Simulation summary

With r2SCAN meta-GGA, we obtain for rhombohedral ZrNb3C4 (R-3m) a ratio of the density of states at the Fermi level to its mean on the fuller side of 0.823 and a mean density of states on the fuller side of 0.41 per eV per atom.